Calculated properties

Within r2SCAN, Y3Cu11Si4 (space group P63/mmc) is found to have a bulk modulus B of 127 GPa. Al2CTe (space group I-42d, tetragonal) was studied in r2SCAN, where its bulk modulus B equals 96 GPa. Within r2SCAN, Pd3Pt4W (space group I4/mmm, tetragonal) is found to have a bulk modulus B of 241 GPa. Ag3F12Sb (space group P-1, triclinic) was studied in r2SCAN, where its bulk modulus B equals 22 GPa. Within r2SCAN, Ag5Mg6 (space group Immm, orthorhombic) is found to have a bulk modulus B of 61 GPa. Within r2SCAN, CaCo2Si2 (space group I4/mmm, tetragonal) is found to have a bulk modulus B of 120 GPa. BLiO4Si (space group I-4, tetragonal) was studied in r2SCAN, where its bulk modulus B equals 102 GPa. Hf2Sb3Sn (space group P-4m2, tetragonal) was studied in PET-OMAD-S (machine-learned potential), where its bulk modulus B equals 92 GPa. Al4GaPSb4 (space group R3m, rhombohedral) was studied in MACE-MPA-0 (machine-learned potential), where its bulk modulus B equals 57 GPa. Sn7F16 (space group C2/c) was studied in r2SCAN+rVV10, where its bulk modulus B equals 23 GPa. NSc2SnZr (space group P4/mmm, tetragonal) was studied in r2SCAN, where its bulk modulus B equals 127 GPa. Sc2TiRh3 (space group P4/mmm) was studied in r2SCAN, where its bulk modulus B equals 159 GPa.